Au-Cu compound Au5Cu3 (space group P4/mmm, No. 123); GAM; density of electronic states g(E) within roughly 0.4 eV on either side of the Fermi level 0.282 states/eV per atom
YCu2Sc2Te2O4 (space group I4/mmm); HSE06+D3(BJ); density of electronic states g(E) within roughly 0.4 eV on either side of the Fermi level 0.097 states/eV per atom